Q: What does SevenNet-0 (machine-learned potential) give for the calcium magnesium oxide CaMgO2 (Fd-3m)?
A: The volume of the unit cell (64 atoms) is 762.1 Å³ and the volume per atom is 11.91 Å³.

Q: What does r2SCAN+rVV10 give for PtTeBr2 (P-1)?
A: The volume of the unit cell is 214.5 Å³, the number of formula units Z is 2 and the volume per atom is 26.81 Å³.